{"formula": "LaRhAl4Si2", "sg": "No. 123", "xc": "PBEsol+DMFT", "long-time d-shell moment in the paramagnet (maximum over sites) [μB]": 0.013, "maximum equal-time d-shell moment [μB]": 1.076, "quasiparticle mass enhancement": 1.003}
{"formula": "Nb6AlSn", "sg": "No. 200", "xc": "SCAN", "D(E) averaged from about 0.2 eV below to about 0.2 eV above EF [states/eV per atom]": 1.325}
{"formula": "vanadium monoxide", "sg": "No. 59", "xc": "r2SCAN+U and HSE06", "centre of the most intense infrared absorption band [cm⁻¹]": 462, "maximum IR mode intensity [km/mol]": 394, "total integrated IR intensity [km/mol]": 1095, "largest ωLO among the polar modes [cm⁻¹]": 636}
{"formula": "RhIn3", "sg": "No. 136", "case": "(111) surface, outermost layer a half layer of In, subsurface In", "xc": "r²SCAN", "surface relaxation Δz of the outer In atoms (relative to the slab center, outward positive) [angstrom]": 0.05}
{"formula": "ScNiCu", "sg": "No. 63", "xc": "r²SCAN", "ρλ along the worst axis [×10⁻¹⁶ Ω m²]": 15.2}
{"formula": "KAgHfSe2S", "sg": "P21/m", "xc": "r2SCAN+rVV10", "formation energy from the elements [eV/atom]": -1.27}
{"formula": "delafossite copper indium oxide", "case": "substitutional vanadium impurity at the copper site, in the growth environment that most promotes this defect", "xc": "r2SCAN with HSE06 band edges", "remark": "further charges may be stable", "formation energy (EF = Eg/2) [eV]": 4.45}
{"formula": "Co7Ni2", "sg": "No. 162", "case": "neutral nickel vacancy", "xc": "r²SCAN", "neutral vacancy formation energy E_f for the highest-electronegativity element [eV]": 1.67, "vacancy-induced Δμ_tot [μB]": -0.43}
{"formula": "ScNb2Mn9", "sg": "No. 12", "xc": "r²SCAN", "remark": "metallic, and in good metals electrons carry most of the heat", "K/μ": 1.05, "longitudinal elastic wave velocity (vl) [km s⁻¹]": 5.22, "vt [km s⁻¹]": 3.38, "vm [km s⁻¹]": 3.70, "Debye temperature [K]": 446, "theoretical minimum κL [W/(m K)]": 1.1}
{"formula": "La3Ni2Sn4", "sg": "No. 12", "xc": "r²SCAN", "unscreened Drude plasma frequency ħω_p [eV]": 2.69, "lowest principal unscreened plasma frequency [eV]": 1.76, "lowest plasmon energy [eV]": 13.06, "percentage of solar radiation absorbed by an opaque slab [%]": 50, "T_vis of a 10 nm film [%]": 27, "bandwidth of hyperbolic dispersion [eV]": 0.00}
{"formula": "Nd2USe5", "sg": "No. 62", "xc": "r2SCAN+rVV10", "5d orbital population per Nd atom (occupied states)": 1.8, "6d orbital population per U atom (occupied states)": 2.4, "5f orbital population per U atom (occupied states)": 2.9, "VBM-referenced center of mass of the occupied U 5f partial DOS [eV]": -0.93, "4p orbital population per Se atom (occupied states)": 4.5, "VBM-referenced center of mass of the occupied Se 4p partial DOS [eV]": -2.93}
{"formula": "LaBiO3", "sg": "Pnma", "case": "holes", "xc": "HSE06 + SOC", "S (300 K, doping 1e+18 cm⁻³) [μV/K]": 524, "S (300 K, doping 1e+19 cm⁻³) [μV/K]": 327, "S (300 K, doping 1e+20 cm⁻³) [μV/K]": 147, "S (300 K, doping 1e+21 cm⁻³) [μV/K]": 39}
{"formula": "Ba2Ru3O8", "sg": "No. 12", "xc": "r²SCAN", "D_calc [g cm⁻³]": 6.03, "ΔE vs. competing phases [meV per atom]": 67, "atomization energy per atom [eV/atom]": 5.30}
{"formula": "hexagonal gallium(III) phosphide", "xc": "r²SCAN", "electron-phonon contribution to the band gap temperature coefficient at 300 K (fixed lattice) [meV/K]": -0.33, "explicit (electron-phonon) part of the zero-point shift of Eg [meV]": -62, "fixed-lattice el-ph ΔEg(300 K) including ZPR [meV]": -128}
{"formula": "In2Al2PBi3", "sg": "No. 156", "case": "same cell size and shape as In2Al2PSb3", "xc": "r²SCAN", "lowest q = 0 optical phonon frequency ν_opt (minus sign if imaginary) [cm⁻¹]": 15.61}
{"formula": "hexagonal MoTe2(0001) grown on tetragonal ZrO2(101)", "xc": "r2SCAN+rVV10 with HSE06 band edges", "VBO (film relative to the substrate) [eV]": 2.55, "CBO (film relative to the substrate) [eV]": -1.93}
{"formula": "SrAg2Au4", "sg": "No. 139", "xc": "r²SCAN", "formation energy from the elements [eV/atom]": -0.39}
{"formula": "TiGaSb", "sg": "No. 129", "xc": "r²SCAN", "dNN(Ga–Ga) [angstrom]": 2.67, "NN Ti–Sb separation [angstrom]": 2.79}
{"formula": "K2AcPuS4", "sg": "P2/m", "xc": "r2SCAN+rVV10", "electron DOS mass mde [m0]": 6.2, "conduction band effective density of states Nc at 300 K [per cm³]": 3.9e+20, "energy separation to the next conduction band of the same spin [eV]": 0.16, "energy distance to the bottom of the conduction band of opposite spin [eV]": 0.92, "mh [m0]": 5.0, "hole DOS mass mdh [m0]": 3.2}
{"formula": "KClO3", "sg": "Pnma", "xc": "r²SCAN", "potassium electric field gradient (Vzz) [×10²¹ V/m²]": -0.99, "η of the EFG at K": 0.56, "absolute value of eQV_zz/h at the potassium nucleus [MHz]": 1.44, "highest NQR transition frequency for K [MHz]": 0.758, "chlorine electric field gradient (Vzz) [×10²¹ V/m²]": -28.1, "η of the EFG at Cl": 0.01}
{"formula": "C22H28K2O14", "sg": "No. 2", "xc": "r2SCAN+rVV10", "cell volume per atom [Å^3/atom]": 9.4}
{"formula": "SrFe2(PO4)2", "sg": "No. 14", "xc": "r2SCAN+U", "average QTAIM charge of Sr [e]": 1.72, "average QTAIM charge of Fe [e]": 1.51, "average QTAIM charge of P [e]": 3.87, "average QTAIM charge of O [e]": -1.56}
{"formula": "Mn3Fe3Pt2Ni2", "sg": "No. 99", "xc": "GGA-PBEsol", "formation energy from the elements [eV/atom]": -0.02}
{"formula": "DyHg2", "sg": "No. 191", "xc": "r²SCAN", "remark": "4f levels left out", "computed electronic band gap Eg with SOC included [eV]": 0.00}